Simulation summary

Q: What does r²SCAN give for Ag3Bi [P6_3/mmc]?
A: The Ag-site Vzz is -1.28 ×10²¹ V/m², the η of the EFG at Ag is 0.03, the Bi-site Vzz is -10.2 ×10²¹ V/m², the η of the EFG at Bi is 0.00, the magnitude of the Bi quadrupole coupling constant is 104 MHz and the highest ν_NQR(Bi) is 17.3 MHz.